Q: What does r²SCAN give for the (20-1) surface of HfTi3N (space group C2/m)?
A: The electron work function is 3.04 eV.

Task: estimate the r²SCAN result for the (010) surface of Sc2ZrNiAu2Al3 (space group Amm2) (6.2 Å film).
Answer: electron work function 3.55 eV

Q: What does HSEsol give for a (110) slab of CaLaS2 (film thickness ~12 Å, {100}-oriented with respect to the parent cubic axes)?
A: The electron work function is 1.85 eV.

Task: estimate the HSE06 result for the (111) surface of Zr2Ir6B (space group Fm-3m) (9.3 Å film).
Answer: electron work function 5.36 eV

Q: What does PBEsol give for the (010) face of monoclinic Hf2NiGe2 (space group C2/m) (thickness t = 7.8 Å)?
A: The electron work function is 4.39 eV.

Q: What does r²SCAN give for the (001) face of orthorhombic LaMg2Ni (space group Cmcm) (Mg-terminated, with LaNi beneath)?
A: The electron work function is 3.34 eV.

Task: estimate the r²SCAN result for the (010) face of orthorhombic Ho2Ni2Pb (space group Cmmm) (terminated by half a layer of Pb, with Ho beneath).
Answer: electron work function 4.58 eV

Q: What does vdW-DF3-opt2 give for the (110) surface of NbRhCuIn (space group F-43m) (11.1 Å film)?
A: The electron work function is 4.63 eV.

Q: What does r²SCAN give for a (001) slab of ZrTa8Nb2 (thickness ≈ 7 Å, indices referred to the ordered cell, W substituted for the outermost Ta)?
A: The electron work function is 3.89 eV.

Q: What does r²SCAN give for the (010) face of monoclinic V5Te8 (space group C2/m)?
A: The electron work function is 5.01 eV.

Task: estimate the HSEsol result for the (001) surface of Ag8In (space group I4/mmm) (8.3 Å film).
Answer: electron work function 4.30 eV

Q: What does r²SCAN give for the (101) face of tetragonal Ca4Pt3Au (space group P4/mmm) (terminated by 2 Ca, with 2 Pt beneath)?
A: The electron work function is 2.48 eV.

Q: What does r²SCAN give for the (100) face of orthorhombic Mn2CoAl2B2 (space group Cmmm) (thickness t = 7.1 Å)?
A: The electron work function is 4.37 eV.

Q: What does r²SCAN give for the (10-2) face of monoclinic MoCo (space group P21/m)?
A: The electron work function is 4.08 eV.

Task: estimate the r²SCAN result for the (001) face of tetragonal BaRu2P2 (space group I4/mmm) (terminated by half a layer of Ba, with P beneath).
Answer: electron work function 1.50 eV

Q: What does r²SCAN give for the (001) surface of BiFeOTe2 (space group P1) (ending in Te over Fe)?
A: The electron work function is 5.06 eV.

Q: What does r²SCAN give for the (0001) face of hexagonal LaPt2In (space group P63/mmc) (terminated by half a layer of Pt, with La beneath)?
A: The electron work function is 3.52 eV.

Task: estimate the r²SCAN result for the (312) face of orthorhombic Sc2Nb3Si3 (space group Cmcm).
Answer: electron work function 3.85 eV

Task: estimate the r²SCAN result for the (210) face of orthorhombic Hf2Si (space group Pnma).
Answer: electron work function 4.09 eV

Q: What does HSE06 give for the (11-20) face of rhombohedral NiTe (space group R3m) (thickness t = 15.5 Å)?
A: The electron work function is 4.84 eV.

Q: What does PBEsol give for the (110) face of tetragonal Mg5Rh4Pt (space group P4/mmm) (thickness t = 4.4 Å)?
A: The electron work function is 3.73 eV.

Task: estimate the r²SCAN result for the (001) face of tetragonal SrRhGa (space group P4/nmm) (Sr-terminated, with Ga beneath).
Answer: electron work function 2.33 eV

Q: What does r²SCAN give for the (101) face of orthorhombic YFe6Ga6 (space group Immm) (Ga-terminated, with Ga and 4 Fe beneath)?
A: The electron work function is 4.41 eV.

Task: estimate the r²SCAN result for the (100) surface of Ta3S5 (space group P1) (ending in S over TaS, S, S, Ta and TaS).
Answer: electron work function 4.85 eV